formula, symmetry, case, lab value, theory, entropy S at T = 298.15 K [J/(mol K)]
wurtzite ZnSe, P63mc, -, "ZnSe (cubic, F-43m): standard entropy = 71.1 J/(mol K) (298 K)", PET-OMAD-S (machine-learned potential), 72.80
3R-copper(I) gallium oxide (CuGaO2), -, at 10 GPa, CuGaO2 (R-3m) at ambient pressure: standard entropy = 83.3 J/(mol K) (298 K), PET-OMAD-S (machine-learned potential), 81.24
AlB2-type tantalum diboride (TaB2), P6/mmm, at 6 GPa, TaB2 (P6/mmm) at ambient pressure: standard entropy = 44.4 J/(mol K) (298 K), DFT-PBEsol, 45.96
wurtzite AlN, P63mc, at 10 GPa, "AlN (P63mc) at ambient pressure: standard entropy = 20.2 J/(mol K) (single crystal, 298 K)", PET-OMAD-S (machine-learned potential), 20.20
MgNaAs, P4/nmm, -, -, DFT-PBEsol, 102.48
ordered CdS0.5Se0.5, P3m1, -, -, DFT-PBEsol, 79.86
GaBP2, P3m1, -, -, DFT-PBEsol, 75.40
AlBAs2, R3m, -, -, PET-OMAD-S (machine-learned potential), 91.64